Computed values

Sc4Ru3Al (P4/mmm) by r2SCAN → unscreened intraband plasma energy 4.71 eV, lowest plasmon energy 13.22 eV, fraction of incident sunlight absorbed by an opaque specimen 45 %, visible transmittance T_vis at a film thickness of 10 nm 28 %, hyperbolic spectral bandwidth Δ(ħω) 0.00 eV, average interband dielectric loss factor ε″ over the 800–2500 nm band 24
GaYbRbTe₃ (Cmcm, #63) by r2SCAN+rVV10 → bulk resistivity times mean free path along the axis where the product is largest 875 ×10⁻¹⁶ Ω m², current spin polarisation P 26 %
AgYSeS (P2₁, #4) by r2SCAN → effective hole mass parallel to b 0.51 m0, hole eff. mass (26° from bc-plane normal) 0.64 m0, hole effective mass along a direction 6° from [101̄] 0.74 m0
Au₅Cs₆Br (C2/m, #12) by r2SCAN → energy above the convex hull 55 meV per atom, cohesive energy of the solid 2.47 eV per atom, ρ 5.33 g cm⁻³, DFT+SOC formation energy -0.534 eV per atom
scandium monoarsenide (P6₃/mmc, #194), neutral vacant Sc site, Sc-rich environment, 32 atoms per supercell by PET-OMat-S (machine-learned potential) → formation energy E_f 4.9 eV
PdAg₂Br₄ (Cmce, #64) by r2SCAN+rVV10 → electron effective mass mn* (density of states) 3.1 m0, effective density of states in the conduction band at room temperature 1.4e+20 per cm³, ΔE to next CB 0.00 eV, mh 0.78 m0, density-of-states mass md* for holes 1.0 m0, VB effective density of states at room temperature 2.7e+19 per cm³
Al₂GaP₃ (Imm2, #44), under uniaxial strain of -2% in the [100] direction by r2SCAN → a-axis lattice constant 3.789 Å, b-axis lattice constant 11.60 Å, c-axis length 5.512 Å, ρ 2.969 g cm⁻³, nearest-neighbor distance averaged over all atoms 2.352 Å, minimum first-shell distance around Al 2.352 Å
BaMnF6 (R-3m) by r2SCAN+U → Mn local moment 2.50 μ_B
IrCo₄Nb (F4̄3m, #216) by r2SCAN with spin–orbit coupling → spin contribution to the magnetization 1.18 T
CuBa₂N₂ (I4/mmm, #139), (100) face, film thickness 6.0 Å by HSE06 → electronic DOS in a window of about ±0.2 eV centered on the Fermi energy 0.456 states/eV per atom
BiTlLi₂Cl₆ (R3̄, #148) by r2SCAN+rVV10 → electron effective mass mn* (density of states) 1.0 m0, effective density of states in the conduction band at room temperature 2.6e+19 per cm³, ΔE to next CB 0.23 eV, mh 0.86 m0, density-of-states mass md* for holes 0.82 m0, VB effective density of states at room temperature 1.9e+19 per cm³
CrMn₃O₈ (P6₃mc, #186) by r2SCAN+U → vibrational contribution to the free energy at 50 K 80 meV per atom, vibrational contribution to the free energy at 100 K 80 meV per atom, vibrational contribution to the free energy at 200 K 75 meV per atom, vibrational contribution to the free energy at 298 K 64 meV per atom, vibrational contribution to the free energy at 600 K -1 meV per atom, vibrational contribution to the free energy at 1000 K -143 meV per atom
Sc2SbAs (P63/mmc) by r2SCAN → computed band-gap energy 0.0 eV
Ni₅Ca₆O₁₅ (P2₁, #4) by r2SCAN+U → shear modulus μ 59.0 GPa, Young's modulus 151 GPa, Poisson ratio 0.28, ρ 4.34 g cm⁻³, modulus of hydrostatic compression 114 GPa, universal anisotropy factor AU 0.44
ordered W₀.₇₅Mo₀.₂₅C (Imm2, #44) by PBEsol → incompressibility 400 GPa
NaTa3O8 (Ibam), Mn on Ta's site, site 8j at 0.24 0.26 0 by HSE06 → ε(3−/2−) − Ev 3.34 eV, Ec − ε(3−/2−) 0.90 eV
Fd3̄m Si(100) on a P4₃2₁2 SiO₂(101) substrate by r2SCAN+rVV10 → shortest interatomic distance across the interface 1.66 Å
IrFeBiO₆ (P3̄1c, #163) by r2SCAN+U (remark: metallic, and in good metals electrons carry most of the heat) → bulk modulus divided by modulus of rigidity 2.11, P-wave velocity VP 5.54 km s⁻¹, vt 2.99 km s⁻¹, Debye velocity 3.33 km s⁻¹, Debye temperature 438 K, κL,min 1.2 W/mK
barium cuprate (P4/mmm, #123) by r2SCAN → log-log slope of magnetic moment versus volume 0.09, modulus of hydrostatic compression 111 GPa; vs expt.: BaCuO2 (Im-3m): bulk modulus 114 GPa
GaN₅O₁₄ (C2, #5), (112̄) face by r2SCAN+rVV10 (remark: may be polar) → E_surf 0.2 J m⁻²
amorphous Al₀.₇₃Si₀.₂₇O₁.₆₄ by r2SCAN+rVV10 (remark: a learned potential made the glass) → high-frequency relative permittivity (ε∞) 2.63, static permittivity εs 7.13
PaRbSe₂S (P4/mmm, #123) by r2SCAN+rVV10 → energy above the convex hull 8 meV per atom, cohesive energy of the solid 4.89 eV per atom, ρ 5.36 g cm⁻³, DFT+SOC formation energy -1.668 eV per atom
CuCoTi₂ (Fm3̄m, #225) by r2SCAN → CIELAB lightness L* 72, a* 0.00, b* (CIELAB color) -2, C* (CIELAB color) 2
Cmc21 Zn2PN3(100) on P3121 AlPO4(10-10) by r2SCAN+rVV10 with HSE06 band edges → valence band offset of Zn₂PN₃ with respect to AlPO₄ 3.12 eV, conduction band offset of Zn₂PN₃ with respect to AlPO₄ -0.51 eV